{"compound": "AuAgF6", "space_group": "P3", "method": "DFT-PBEsol", "cell volume V [Å³]": 401.9, "number of formula units Z": 3}
{"compound": "InSbS3", "space_group": "C2/m", "method": "PET-OMAD-S+D3(BJ) (machine-learned potential)", "cell volume V (Z = 4) [Å³]": 452.1}
{"compound": "La3Mg", "space_group": "Pm-3m", "method": "PET-MAD-S 1.6 (machine-learned potential)", "cell volume V [Å³]": 131.9, "number of atoms in the cell": 4}
{"compound": "ScHfPd6", "space_group": "P63/mmc", "method": "DFT (r2SCAN)", "cell volume V [Å³]": 252.0, "number of atoms in the cell": 16}
{"compound": "Fe3InSn2", "space_group": "P6/mmm", "method": "HSE12s", "remark": "not the ground state; doubtful", "cell volume V (Z = 1) [Å³]": 120.8}
{"compound": "Cu4O3", "space_group": "I41/amd", "method": "DFT-PBEsol", "cell volume V [Å³]": 328.2, "number of atoms in the cell": 28}
{"compound": "K4In4As3P", "space_group": "P1", "method": "DFT (r2SCAN)", "cell volume V [Å³]": 368.0, "number of atoms in the cell": 12}
{"compound": "GaAl3P2As2", "space_group": "Cmm2", "method": "DFT (r2SCAN)", "cell volume V [Å³]": 345.5, "number of formula units Z": 2}